DFT (r2SCAN) run on Ge3Sc10Te3 (P-62m) finished: elastic constant (C11) = 161 GPa, elastic constant (C12) = 62.3 GPa, elastic constant (C13) = 36.1 GPa, elastic constant (C33) = 147 GPa, elastic constant (C44) = 46.0 GPa
DFT (r2SCAN) run on BaHfN4W (P21/m) finished: elastic constant (C46) = -9.9 GPa
DFT (r2SCAN) run on Mg3Zr2TaN6 (C2/m) finished: elastic constant (C44) = 129 GPa, elastic constant (C55) = 169 GPa, elastic constant (C66) = 164 GPa, elastic constant (C15) = -2.5 GPa, elastic constant (C25) = 15.7 GPa, elastic constant (C35) = 40.0 GPa
DFT (r2SCAN) run on Ge3La2PRh4 (P-4m2) finished: elastic constant (C11) = 221 GPa, elastic constant (C12) = 97.8 GPa, elastic constant (C13) = 109 GPa, elastic constant (C33) = 203 GPa, elastic constant (C44) = 63.4 GPa, elastic constant (C66) = 46.8 GPa
DFT (r2SCAN) run on La4O12Ti3 (R-3) finished: elastic constant (C15) = -3.1 GPa
DFT (r2SCAN) run on BaIn2O14P4 (C2/c) finished: elastic constant (C46) = 10.5 GPa
DFT (r2SCAN) run on Ir3NbTa2 (Imma) finished: elastic constant (C11) = 311 GPa, elastic constant (C12) = 257 GPa, elastic constant (C13) = 220 GPa, elastic constant (C22) = 449 GPa, elastic constant (C23) = 226 GPa, elastic constant (C33) = 379 GPa
DFT (r2SCAN) run on Ir5Ta3 (Cmmm) finished: elastic constant (C44) = 206 GPa, elastic constant (C55) = 182 GPa, elastic constant (C66) = 161 GPa
DFT (r2SCAN) run on As2O8Zn3 (P21/c) finished: elastic constant (C11) = 183 GPa, elastic constant (C12) = 79.8 GPa, elastic constant (C13) = 60.1 GPa, elastic constant (C22) = 99.9 GPa, elastic constant (C23) = 44.4 GPa, elastic constant (C33) = 85.3 GPa
r2SCAN+U run on AlFeO5Ti (Cmc21) finished: elastic constant (C44) = 76.0 GPa, elastic constant (C55) = 113 GPa, elastic constant (C66) = 59.9 GPa
DFT (r2SCAN) run on La6MgAg5 (Immm) finished: elastic constant (C11) = 76.1 GPa, elastic constant (C12) = 44.4 GPa, elastic constant (C13) = 30.3 GPa, elastic constant (C22) = 65.8 GPa, elastic constant (C23) = 43.4 GPa, elastic constant (C33) = 76.6 GPa
DFT (r2SCAN) run on FeIr (Cm) finished: elastic constant (C44) = 112 GPa, elastic constant (C55) = 119 GPa, elastic constant (C66) = 89.5 GPa, elastic constant (C15) = -26.7 GPa, elastic constant (C25) = 32.4 GPa, elastic constant (C35) = 17.0 GPa
r2SCAN+rVV10 run on C6H16N2O10Te2V2 (P-1) finished: elastic constant (C11) = 65.6 GPa, elastic constant (C12) = 7.8 GPa, elastic constant (C13) = 23.3 GPa, elastic constant (C22) = 104 GPa, elastic constant (C23) = 14.7 GPa, elastic constant (C33) = 36.6 GPa
DFT (r2SCAN) run on Ag2MnS4Sn (I-4) finished: elastic constant (C16) = -0.3 GPa
DFT (r2SCAN) run on Ga2InIr2NiZr3 (Amm2) finished: elastic constant (C11) = 169 GPa, elastic constant (C12) = 149 GPa, elastic constant (C13) = 140 GPa, elastic constant (C22) = 262 GPa, elastic constant (C23) = 98.8 GPa, elastic constant (C33) = 262 GPa
r2SCAN+rVV10 run on Bi4V2O11 (P1) finished: elastic constant (C24) = -2.7 GPa, elastic constant (C25) = -9.4 GPa, elastic constant (C26) = -1.6 GPa, elastic constant (C34) = 6.8 GPa, elastic constant (C35) = 0.5 GPa, elastic constant (C36) = -6.8 GPa
DFT (r2SCAN) run on Al3Au2Sr2 (C2/m) finished: elastic constant (C11) = 93.6 GPa, elastic constant (C12) = 41.0 GPa, elastic constant (C13) = 31.2 GPa, elastic constant (C22) = 130 GPa, elastic constant (C23) = 52.1 GPa, elastic constant (C33) = 106 GPa
DFT (r2SCAN) run on Ti4Ir2In5 (P2/m) finished: elastic constant (C44) = 73.5 GPa, elastic constant (C55) = 45.8 GPa, elastic constant (C66) = 71.2 GPa, elastic constant (C15) = -20.1 GPa, elastic constant (C35) = 3.1 GPa
DFT (r2SCAN) run on CuGa5Mg (P4/mmm) finished: elastic constant (C11) = 101 GPa, elastic constant (C12) = 42.4 GPa, elastic constant (C13) = 62.0 GPa, elastic constant (C33) = 86.3 GPa, elastic constant (C44) = 4.0 GPa, elastic constant (C66) = 8.8 GPa
DFT (r2SCAN) run on Na2Al2Si3O10·2H2O (Fdd2) finished: elastic constant (C44) = 28.4 GPa, elastic constant (C55) = 27.6 GPa, elastic constant (C66) = 53.0 GPa
DFT (r2SCAN) run on Au2InLu (Fm-3m) finished: elastic constant (C11) = 122 GPa, elastic constant (C12) = 103 GPa, elastic constant (C44) = 41.1 GPa
DFT (r2SCAN) run on Nb2Pd3Se8 (Pbam) finished: elastic constant (C44) = 9.5 GPa, elastic constant (C55) = 13.0 GPa, elastic constant (C66) = 26.5 GPa
r2SCAN+rVV10 run on C6H6NNaO3S (P21/c) finished: elastic constant (C46) = -1.2 GPa
DFT (r2SCAN) run on CoCr2Se4 (C2/m) finished: elastic constant (C44) = 58.6 GPa, elastic constant (C55) = 47.1 GPa, elastic constant (C66) = 25.8 GPa, elastic constant (C15) = -8.7 GPa, elastic constant (C25) = 12.4 GPa, elastic constant (C35) = 3.7 GPa
DFT (r2SCAN) run on Ca3Pt3Al (Cmcm) finished: elastic constant (C11) = 132 GPa, elastic constant (C12) = 59.9 GPa, elastic constant (C13) = 60.9 GPa, elastic constant (C22) = 96.8 GPa, elastic constant (C23) = 58.0 GPa, elastic constant (C33) = 113 GPa
DFT (r2SCAN) run on Ag3In2Zn (C2/c) finished: elastic constant (C11) = 111 GPa, elastic constant (C12) = 55.7 GPa, elastic constant (C13) = 59.5 GPa, elastic constant (C22) = 106 GPa, elastic constant (C23) = 56.9 GPa, elastic constant (C33) = 128 GPa
DFT (r2SCAN) run on NiRu3Sc4 (P4/mmm) finished: elastic constant (C11) = 224 GPa, elastic constant (C12) = 119 GPa, elastic constant (C13) = 84.2 GPa, elastic constant (C33) = 251 GPa, elastic constant (C44) = 53.2 GPa, elastic constant (C66) = 84.6 GPa
DFT (r2SCAN) run on V6PtGa5 (Immm) finished: elastic constant (C44) = 104 GPa, elastic constant (C55) = 113 GPa, elastic constant (C66) = 126 GPa
DFT (r2SCAN) run on B4Ca2Ir3Rh3 (P2/m) finished: elastic constant (C11) = 377 GPa, elastic constant (C12) = 119 GPa, elastic constant (C13) = 152 GPa, elastic constant (C22) = 465 GPa, elastic constant (C23) = 125 GPa, elastic constant (C33) = 390 GPa
r2SCAN+rVV10 run on C9H8O4S (P-1) finished: elastic constant (C44) = 10.1 GPa, elastic constant (C55) = 12.6 GPa, elastic constant (C66) = 8.0 GPa, elastic constant (C14) = 1.9 GPa, elastic constant (C15) = 7.0 GPa, elastic constant (C16) = 3.6 GPa
r2SCAN+rVV10 run on C13H16Ru (P-1) finished: elastic constant (C24) = -0.4 GPa, elastic constant (C25) = 0.5 GPa, elastic constant (C26) = -2.4 GPa, elastic constant (C34) = -1.5 GPa, elastic constant (C35) = -2.0 GPa, elastic constant (C36) = 0.3 GPa
r2SCAN+rVV10 run on C22H18Cu4I4N4S2 (P-1) finished: elastic constant (C44) = 11.0 GPa, elastic constant (C55) = 6.1 GPa, elastic constant (C66) = 10.2 GPa, elastic constant (C14) = 0.2 GPa, elastic constant (C15) = 0.9 GPa, elastic constant (C16) = 9.1 GPa